Computed values

Within r2SCAN meta-GGA, MoV2Ti2 [C2/m] is found to have a mean Bader charge (Ti) of 0.82 e, a mean Bader charge (V) of -0.14 e and a mean Bader charge (Mo) of -1.37 e. The (11-20) face of AgGaTe2 (silver gallium telluride) [R3m] (4.4 Å thick layer) was studied in HSE06 hybrid DFT, where its surface ionization energy equals 6.07 eV.